When In3As2Sb (P-3m1) is calculated with LDA, the density of electronic states g(E) within roughly 0.2 eV on either side of the Fermi level is 0.497 states/eV per atom.
We ran r2SCAN on ordered Hf2CuAs0.5P0.5 (Pm, #6) and found that its imaginary dielectric function ε2 (interband only) at 3 eV is 12 and its imaginary dielectric function ε2 (interband only) at 5 eV is 11.
When LaGdZn2As2O2 (P4mm, #99) is calculated with r²SCAN shifted to the HSE06 gap, the computed onset–gap separation (E_onset − E_gap) is 0.91 eV, the lowest photon energy with direct absorption coefficient α_dir ≥ 10 μm⁻¹ is 3.06 eV, the α at 589 nm (direct transitions only) is 0.54 per μm and the ideal solar cell efficiency η (thickness L = 0.5 μm, direct absorption) is 13.5 %.
We ran r2SCAN on TmAgSn (P63mc) and found that its principal EFG component Vzz at the Ag site is 0.76 ×10²¹ V/m², its quadrupole asymmetry parameter for silver is 0.00, its principal EFG component Vzz at the Sn site is 5.56 ×10²¹ V/m² and its quadrupole asymmetry parameter for tin is 0.00.